formula & symmetry & theory & reflectance (450 nm) [%] & reflectance (550 nm) [%] & reflectance (633 nm) [%] & reflectance (650 nm) [%] \\
\hline
BaYAg2 & #123 & r2SCAN meta-GGA & 45 & 38 & 30 & 30 \\